DFT results

compound	space group	functional	result
hexagonal Y2SnC	P63/mmc	r²SCAN+rVV10	volume of the conventional unit cell (8 atoms) 178.2 Å³
hexagonal Ti6CuAlGa	P-6	r²SCAN+SOC	cell volume V 145.8 Å³; number of atoms in the cell 9; volume per atom 16.20 Å³
RbNaMg2F6	I4mm	DFT-PBEsol	unit-cell volume 256.0 Å³; number of atoms in the cell 20
tetragonal RbReO4	I41/amd	DFT-r2SCAN	volume of the conventional unit cell (24 atoms) 517.0 Å³; volume per atom 21.54 Å³
tetragonal Cu8Ga	I4/mmm	r²SCAN+rVV10	cell volume (18 atoms) 209.0 Å³
cubic K2TaBr6	Fm-3m	DFT (LDA)	cell volume V (Z = 4) 1022 Å³; volume per atom 28.40 Å³
tetragonal BaYCo2O5	P4/mmm	r²SCAN+U	cell volume V (Z = 1) 113.3 Å³
orthorhombic NaAu	Cmcm	DFT-r2SCAN	cell volume V 160.6 Å³; number of atoms in the cell 8